MoIn4 in Im-3m was studied in MACE-MPA-0 (machine-learned potential), where its volume equals 25.6 A^3/atom.

Ba2Zn4BiP3 in C222 was studied in GGA-PBEsol, where its volume equals 21.6 A^3/atom.

Within GGA-PBEsol, Sr2CdPbS4 in P2/m is found to have a volume of 24.7 A^3/atom.

Y$_{2}$Pd$_{3}$AuGa$_{4}$ in No. 115 was studied in r²SCAN, where its volume equals 18.6 A^3/atom.